Computed values

| crystal | space group | method | remark | result |
|---|---|---|---|---|
| cubic Ba2RuInO6 (barium ruthenium indium oxide) | #225 | MACE-MPA-0 (machine-learned potential) | not the ground state | unit cell volume (Z = 4) 575.9 Å³; volume per atom 14.40 Å³ |
| Heusler TiNi2In | - | HSE06 | - | conventional cell volume 222.8 Å³; number of formula units Z 4 |
| monoclinic intermetallic Mo4W5 | #12 | EAM (force field) | - | cell volume V (Z = 2) 285.9 Å³ |
| orthorhombic Hf2AlSiGe | #44 | PET-OMat-S (machine-learned potential) | - | unit cell volume (Z = 2) 174.1 Å³; volume per atom 17.41 Å³ |
| orthorhombic Co5Si (cobalt silicide) | #38 | N12 | - | unit cell volume (Z = 2) 125.0 Å³ |
| hexagonal K6TiTe4 (potassium titanium telluride) | #186 | r2SCAN | - | unit cell volume 893.2 Å³; number of formula units Z 2 |
| cubic intermetallic HfMo7 | #229 | r2SCAN | - | unit cell volume 257.9 Å³; number of atoms in the cell 16 |
| tetragonal Be2AuGaSe4 (beryllium gold gallium selenide) | #121 | HSE06 | - | volume of the unit cell (16 atoms) 329.4 Å³; volume per atom 20.59 Å³ |
| delafossite copper indium oxide | - | LDA+U | - | unit-cell volume (hexagonal axes) 159.1 Å³; number of formula units Z 3 |
| HfZrGe2Se8 | C222 | r2SCAN | - | volume of the unit cell 660.5 Å³; number of formula units Z 2; volume per atom 27.52 Å³ |
| Sc4B3Bi | Cmme | r2SCAN | - | cell volume V (160 atoms) 2722 Å³ |
| tetragonal intermetallic HfZrAu2 | #99 | PBEsol | - | unit-cell volume 76.34 Å³; number of formula units Z 1; volume per atom 19.08 Å³ |
| cubic ordered InP0.75As0.25 | #215 | PBEsol | - | conventional cell volume 208.6 Å³; number of atoms in the cell 8 |
| Ti2ReSSe5 | Cm | r²SCAN+D3(BJ) | - | volume of the unit cell 369.8 Å³; number of formula units Z 2 |
| monoclinic Al3BN2P2 | #8 | HSE06 | - | unit-cell volume (16 atoms) 208.6 Å³; volume per atom 13.04 Å³ |
| tetragonal Th3SnO4 (thorium tin oxide) | #123 | PBEsol | - | unit cell volume (8 atoms) 143.5 Å³ |
| Na2BiInTe4 | P2/m | SevenNet-0 (machine-learned potential) | - | unit cell volume 259.3 Å³; number of formula units Z 1 |
| tetragonal intermetallic Ta2Co | #140 | PBEsol | - | cell volume (Z = 4) 180.7 Å³ |
| CuAg2Al6 | Immm | r2SCAN | - | unit-cell volume (18 atoms) 315.4 Å³ |
| tetragonal CsAuBrCl2 | #139 | r²SCAN+rVV10 | - | unit cell volume 614.0 Å³; number of formula units Z 4; volume per atom 30.70 Å³ |
| monoclinic Rh2Si3Bi | #11 | r2SCAN | - | cell volume V (72 atoms) 1262 Å³ |
| VPd2Pt | P4/mmm | revTPSS | - | unit-cell volume (Z = 1) 57.23 Å³; volume per atom 14.31 Å³ |
| Sr2SbTaO6 | I4/m | PBE | - | conventional cell volume (20 atoms) 294.3 Å³; volume per atom 14.72 Å³ |
| tetragonal Nb2TaVPb4Sb4 | #107 | PET-OMat-S (machine-learned potential) | - | volume of the conventional unit cell (Z = 2) 567.2 Å³ |